Simulation summary

(001) lithium tungstate-IV surface (C2/c), d_slab = 12.5 Å
functional: DFT (r2SCAN)
specific surface energy: 0.52 J/m²

Fe4Co9Be3 intermetallic (P4/mmm)
functional: revTPSS
enthalpy of formation: -0.12 eV atom⁻¹

Ag2HgSnSe3S (Cm)
functional: r2SCAN+rVV10
remark: has imaginary modes; may be too low, without LO-TO splitting
phonon cut-off frequency ν_max: 329 1/cm

Th2O(PO4)2 (Cmce), Gd on Th's site
functional: r2SCAN with HSE06 band edges
emission FWHM at 300 K for electron capture in charge state 0: 0.80 eV

niobium nickel selenide NbNi3Se5 (C2/m)
functional: r2SCAN+rVV10
theoretical density: 7.00 g/cc
formation energy with respect to competing phases: 56 meV/atom
cohesive energy per atom: 4.42 eV atom⁻¹
N(EF): 0.46 per eV per atom

RbLiGeF6 (P312), biaxially strained by +3% in the (11-20) plane, cell otherwise fixed
functional: DFT (PBEsol)
median of the energy distribution of optical transitions: 15.06 eV
E_strain: 3.364 meV/atom
mean biaxial stress (tension positive): 1.677 GPa

sodium manganese sulfide Na6MnS4 (P63mc), for T = 300 K
functional: DFT (r2SCAN)
lattice thermal conductivity: 1.5 W/mK
κL (isotopically pure): 1.5 W/mK
κ_lat (grain size 100 nm): 1.2 W/mK
lattice thermal diffusivity: 0.82 mm²/s
isochoric heat capacity per unit volume: 1.78 MJ/(m³ K)
heat-capacity-weighted anharmonic phonon linewidth as a percentage of frequency: 3.7

(010) Cu2ZnGeTeS3 surface (Cm)
functional: DFT (r2SCAN)
specific surface energy: 0.50 J/m²

C8H24AsInSi2 (P-1)
functional: r2SCAN+rVV10
effective mass of holes at an angle of 11° to [111]: 16 m_0
valence-band hole effective mass at an angle of 18° to the reciprocal axis c*: 22 m_0
effective mass of holes at an angle of 5° to [1−10]: 33 m_0

LaMg2In (F-43m)
functional: DFT (r2SCAN)
ε″ (interband, 0.5 eV): 70
ε″ (interband, 0.75 eV): 79
ε″ (interband, 1 eV): 31
ε″ (interband, 1.25 eV): 15
ε″ (interband, 1.5 eV): 12
ε″ (interband, 2 eV): 30

silver gold antimonide Ag5Au6Sb (Immm)
functional: DFT (r2SCAN)
ρλ figure of merit along the worst transport axis: 17.6 ×10⁻¹⁶ Ω m²

calcium indium arsenide Ca3In2As4 (Pnnm), point defect In_{As}, 4g position, fractional coordinates 0.23, 0.83, 0, growth environment where the defect forms most readily
functional: r2SCAN+rVV10 with HSE06 band edges
formation energy at the VBM for charge state +2: 2.10 eV
formation energy at the VBM for charge state +1: 1.72 eV
formation energy at the VBM for charge state 0: 1.56 eV
formation energy at the VBM for charge state -1: 2.02 eV
formation energy at the VBM for charge state -2: 3.04 eV